Simulation summary

Nb2Ru3Si2 (space group R3m), holes | r2SCAN + spin-orbit coupling (remark: The undoped crystal's own electrons and holes change the coefficient by 10 μV/K or more up to 10¹⁸ per cm³ at 300 K, up to 10²⁰ at 600 K and up to 10²⁰ at 900 K, and the second set's often at heavier doping and lower temperature too. Those values, of which some even have their sign reversed, hang on the gap, and on giving electrons and holes the same relaxation time. HSE06 gives these bands a gap of 0.65 eV) | Seebeck coefficient at 600 K (doping 1e+18 per cm³) -92 μV/K | Seebeck coefficient at 600 K (doping 1e+19 per cm³) 63 μV/K | Seebeck coefficient at 600 K (doping 1e+20 per cm³) 277 μV/K | Seebeck coefficient at 600 K (doping 1e+21 per cm³) 154 μV/K
barium phosphinate (space group Ccce, no. 68), electrons as charge carriers | HSE06 + spin-orbit coupling | Seebeck coefficient at 600 K (doping 1e+18 per cm³) -555 μV/K | Seebeck coefficient at 600 K (doping 1e+19 per cm³) -358 μV/K | Seebeck coefficient at 600 K (doping 1e+20 per cm³) -175 μV/K | Seebeck coefficient at 600 K (doping 1e+21 per cm³) -74 μV/K
scheelite zirconium orthogermanate, electrons as charge carriers | HSE06 + spin-orbit coupling | Seebeck coefficient at 600 K (doping 1e+18 per cm³) -732 μV/K | Seebeck coefficient at 600 K (doping 1e+19 per cm³) -534 μV/K | Seebeck coefficient at 600 K (doping 1e+20 per cm³) -336 μV/K | Seebeck coefficient at 600 K (doping 1e+21 per cm³) -147 μV/K
barium calcium silicide (BaCaSi) (space group Pnma, no. 62), holes | r2SCAN + spin-orbit coupling (remark: The undoped crystal's own electrons and holes change the coefficient by 10 μV/K or more up to 10¹⁹ per cm³ at 600 K and up to 10²⁰ at 900 K, and the second set's often at heavier doping and lower temperature too. Those values, of which some even have their sign reversed, hang on the gap, and on giving electrons and holes the same relaxation time. r2SCAN usually makes a gap too narrow. HSE06 gives these bands a gap of 0.68 eV) | Seebeck coefficient at 600 K (doping 1e+18 per cm³) 47 μV/K | Seebeck coefficient at 600 K (doping 1e+19 per cm³) 432 μV/K | Seebeck coefficient at 600 K (doping 1e+20 per cm³) 263 μV/K | Seebeck coefficient at 600 K (doping 1e+21 per cm³) 111 μV/K
sodium niobium selenide (NaNbSe₂) (space group P6₃/mmc, no. 194), electrons as charge carriers | r2SCAN + spin-orbit coupling (remark: The undoped crystal's own electrons and holes change the coefficient by 10 μV/K or more up to 10¹⁸ per cm³ at 600 K and up to 10¹⁹ at 900 K, and the second set's often at heavier doping and lower temperature too. Those values hang on the gap, and on giving electrons and holes the same relaxation time. r2SCAN usually makes a gap too narrow. HSE06 gives these bands a gap of 0.97 eV) | Seebeck coefficient at 600 K (doping 1e+18 per cm³) -664 μV/K | Seebeck coefficient at 600 K (doping 1e+19 per cm³) -491 μV/K | Seebeck coefficient at 600 K (doping 1e+20 per cm³) -296 μV/K | Seebeck coefficient at 600 K (doping 1e+21 per cm³) -120 μV/K
Ge₂SeS (space group R3m, no. 160), holes | HSE06 + spin-orbit coupling | Seebeck coefficient at 600 K (doping 1e+18 per cm³) 505 μV/K | Seebeck coefficient at 600 K (doping 1e+19 per cm³) 339 μV/K | Seebeck coefficient at 600 K (doping 1e+20 per cm³) 153 μV/K | Seebeck coefficient at 600 K (doping 1e+21 per cm³) 38 μV/K
anti-Ruddlesden-Popper Ba₄Sb₂O (space group I4/mmm, no. 139), electrons as charge carriers | HSE06 + spin-orbit coupling | Seebeck coefficient at 600 K (doping 1e+18 per cm³) -424 μV/K | Seebeck coefficient at 600 K (doping 1e+19 per cm³) -233 μV/K | Seebeck coefficient at 600 K (doping 1e+20 per cm³) -85 μV/K
zinc beryllium sulfide (Zn₃BeS₄) (space group R3m, no. 160), electrons as charge carriers | r2SCAN + spin-orbit coupling | Seebeck coefficient at 600 K (doping 1e+18 per cm³) -410 μV/K | Seebeck coefficient at 600 K (doping 1e+19 per cm³) -224 μV/K | Seebeck coefficient at 600 K (doping 1e+20 per cm³) -123 μV/K
gold tin phosphide (Au₄SnP₁₀) (space group R3m, no. 160), electrons as charge carriers | HSE06 + spin-orbit coupling | Seebeck coefficient at 600 K (doping 1e+18 per cm³) -4 μV/K | Seebeck coefficient at 600 K (doping 1e+19 per cm³) -10 μV/K | Seebeck coefficient at 600 K (doping 1e+20 per cm³) -50 μV/K
ZnAlBS4 (space group I-4), holes | HSE06 + spin-orbit coupling | Seebeck coefficient at 600 K (doping 1e+18 per cm³) 780 μV/K | Seebeck coefficient at 600 K (doping 1e+19 per cm³) 582 μV/K | Seebeck coefficient at 600 K (doping 1e+20 per cm³) 385 μV/K | Seebeck coefficient at 600 K (doping 1e+21 per cm³) 198 μV/K
Sr(OH)Cl·4H₂O (space group P1̄, no. 2), electrons as charge carriers | r2SCAN + spin-orbit coupling | Seebeck coefficient at 600 K (doping 1e+18 per cm³) -499 μV/K | Seebeck coefficient at 600 K (doping 1e+19 per cm³) -303 μV/K | Seebeck coefficient at 600 K (doping 1e+20 per cm³) -128 μV/K
Ge₂TeS₂ (space group Cc, no. 9), electrons as charge carriers | HSE06 + spin-orbit coupling | Seebeck coefficient at 600 K (doping 1e+18 per cm³) -677 μV/K | Seebeck coefficient at 600 K (doping 1e+19 per cm³) -479 μV/K | Seebeck coefficient at 600 K (doping 1e+20 per cm³) -285 μV/K | Seebeck coefficient at 600 K (doping 1e+21 per cm³) -111 μV/K
GaGeO3 (space group P-31m), holes | r2SCAN + spin-orbit coupling | Seebeck coefficient at 600 K (doping 1e+18 per cm³) 696 μV/K | Seebeck coefficient at 600 K (doping 1e+19 per cm³) 499 μV/K | Seebeck coefficient at 600 K (doping 1e+20 per cm³) 306 μV/K | Seebeck coefficient at 600 K (doping 1e+21 per cm³) 143 μV/K
CaAgSeF (space group P4/nmm, no. 129), electrons as charge carriers | HSE06 + spin-orbit coupling | Seebeck coefficient at 600 K (doping 1e+18 per cm³) -428 μV/K | Seebeck coefficient at 600 K (doping 1e+19 per cm³) -237 μV/K | Seebeck coefficient at 600 K (doping 1e+20 per cm³) -85 μV/K
ABW-type RbAlSiO₄, holes | HSE06 + spin-orbit coupling | Seebeck coefficient at 600 K (doping 1e+18 per cm³) 772 μV/K | Seebeck coefficient at 600 K (doping 1e+19 per cm³) 574 μV/K | Seebeck coefficient at 600 K (doping 1e+20 per cm³) 376 μV/K | Seebeck coefficient at 600 K (doping 1e+21 per cm³) 183 μV/K
strontium titanium oxide (space group P4mm, no. 99), electrons as charge carriers | HSE06 + spin-orbit coupling | Seebeck coefficient at 600 K (doping 1e+18 per cm³) -654 μV/K | Seebeck coefficient at 600 K (doping 1e+19 per cm³) -457 μV/K | Seebeck coefficient at 600 K (doping 1e+20 per cm³) -273 μV/K | Seebeck coefficient at 600 K (doping 1e+21 per cm³) -129 μV/K